Calculated properties

crystal & space group & theory & result \\
\hline
Lu$_5$Si$_3$/Si (001) Schottky junction, with Be segregation & - & r2SCAN meta-GGA & interfacial energy 0.85 J/m^2 \\
Gd$_3$MnGaS$_7$ & P6$_3$, No. 173 & r2SCAN meta-GGA & nearest-neighbour bond length d(Ga–S) 2.25 Å; nearest-neighbour bond length d(Mn–S) 2.50 Å; nearest-neighbour bond length d(Gd–S) 2.78 Å \\